compound, space group, system, functional, remark, formation energy with Fermi level in mid gap [eV]
Ta3N5, Cmcm, "Zr on Ta's site, site 4c at 0 0.2 0.25, in equilibrium with the phases into which the crystal would decompose", r2SCAN with HSE06 band edges, -, 0.75
Sr2MgMoO6, I4/m, "praseodymium substitutional on strontium, at the allowed chemical potentials that minimize its formation energy", r2SCAN with HSE06 band edges, "further charges may be stable; Its formation energy is below zero at every Fermi level, so either the crystal takes up this defect in bulk, or a competing phase that would limit it isn't listed", -1.35